Task: estimate the r2SCAN meta-GGA result for VFeRuGe (F-43m).
Answer: electrons per atom (filled shells, V 3d) 3.9, band centre from the Fermi level (filled shells, V 3d) -2.60 eV, electrons per atom (filled shells, Fe 3d) 6.9, band centre from the Fermi level (filled shells, Fe 3d) -2.39 eV, electrons per atom (filled shells, Ru 4d) 7.5 and band centre from the Fermi level (filled shells, Ru 4d) -3.23 eV